Ba2Pt3AuSn4 (P-4m2) by DFT-r2SCAN -> Ba 5p orbital occupancy per atom 6.0, DOS-weighted average of E − E_F over occupied Ba 5p states -13.46 eV, Pt 5d orbital occupancy per atom 9.2, DOS-weighted average of E − E_F over occupied Pt 5d states -3.22 eV, Au 5d orbital occupancy per atom 9.7, DOS-weighted average of E − E_F over occupied Au 5d states -4.95 eV
C4H5N3BrCl (P-1) by DFT-HSE06 -> calculated band gap 3.36 eV